First-principles data

crystal; space group; functional; result
SnGa3Pd; P21/m; r2SCAN meta-GGA; "nearest neighbours (Pd–Ga) 2.51 Å; nearest neighbours (Ga–Ga) 2.58 Å; nearest neighbours (Pd–Sn) 2.86 Å"
GaCa2Si; P21/m; r2SCAN meta-GGA; "nearest neighbours (Ga–Si) 2.52 Å; nearest neighbours (Ca–Si) 3.12 Å"
SnPd9Ta2; P4/mmm; r2SCAN meta-GGA; "nearest neighbours (Ta–Pd) 2.69 Å; nearest neighbours (Pd–Pd) 2.75 Å; nearest neighbours (Pd–Sn) 2.79 Å"
AgLiC2; P-6m2; r2SCAN meta-GGA; "nearest neighbours (C–C) 1.24 Å; nearest neighbours (Ag–C) 2.04 Å; nearest neighbours (Li–C) 2.26 Å"
RhNiSrGe2; I-4m2; r2SCAN meta-GGA; "nearest neighbours (Ni–Ge) 2.42 Å; nearest neighbours (Rh–Ge) 2.42 Å; nearest neighbours (Sr–Ge) 3.27 Å"
TiNaRb2OF5; I4mm; r2SCAN meta-GGA; "nearest neighbours (Ti–O) 1.70 Å; nearest neighbours (Ti–F) 1.94 Å; nearest neighbours (Na–F) 2.29 Å; nearest neighbours (Rb–F) 2.95 Å"
K2AgGeCl5; Cmc21; r2SCAN+rVV10; "nearest neighbours (Ge–Cl) 2.36 Å; nearest neighbours (Ag–Cl) 2.53 Å; nearest neighbours (K–Cl) 3.03 Å"
MgO2F2; C2/m; r2SCAN+rVV10; "nearest neighbours (O–O) 1.20 Å; nearest neighbours (Mg–F) 1.99 Å"